Calculated properties

MACE-MPA-0 (machine-learned potential) predicts that Ba2SrSn3O9 (space group P-3m1) has a cell volume V (Z = 1) of 215.9 Å³.
PET-MAD-S 1.6 (machine-learned potential) predicts that Al5P4Sb (space group Imm2) has a volume of the unit cell of 441.5 Å³ and a number of atoms in the cell of 20.
HSE06 hybrid DFT predicts that Ca4ZnO5 (space group P3m1, no. 156) has a volume of the unit cell of 136.5 Å³, a number of formula units Z of 1 and a volume per atom of 13.65 Å³.
r2SCAN meta-GGA gives Li8TaNb7O24 (space group R3) a unit cell volume (hexagonal axes) of 1337 Å³, a number of formula units Z of 3 and a volume per atom of 11.14 Å³.
r2SCAN+rVV10 gives NaLiThBr6 (space group P-31c, no. 163) a unit cell volume of 555.1 Å³ and a number of formula units Z of 2.
PET-MAD-S 1.6 (machine-learned potential) gives Mg2ZrAu2Ga2 (space group R-3m, no. 166) a conventional cell volume (hexagonal axes, 21 atoms) of 390.8 Å³ and a volume per atom of 18.61 Å³.
r2SCAN meta-GGA gives Nb2MoB2 (space group P4/mbm, no. 127) a unit-cell volume (Z = 2) of 122.2 Å³.
MACE-MPA-0 (machine-learned potential) predicts that MnPd5P (space group P4/mmm, no. 123) has a volume of the conventional unit cell (Z = 1) of 106.6 Å³.
r2SCAN meta-GGA gives Ir2Pt (space group P-3m1, no. 164) a volume of the unit cell of 43.70 Å³, a number of formula units Z of 1 and a volume per atom of 14.57 Å³.
r2SCAN+U gives Cu3NiO6 (space group R-3) a volume of the conventional unit cell (hexagonal axes) of 578.4 Å³, a number of formula units Z of 6 and a volume per atom of 9.640 Å³.
r2SCAN+rVV10 predicts that SrOs2As2 (space group I4/mmm, no. 139) has a unit cell volume of 198.6 Å³ and a number of atoms in the cell of 10.
PBE+U predicts that ordered Ba0.5Sr0.5TiO3 (space group Pm, no. 6) (remark: doubtful) has a unit cell volume of 128.0 Å³ and a number of atoms in the cell of 10.